## MAX-phase Ti2GeC
DFT-r2SCAN results
absorption of a small sphere in water (400 to 700 nm): 13 μm²/μm³
absorption of a small sphere in water (700 to 1350 nm): 6.1 μm²/μm³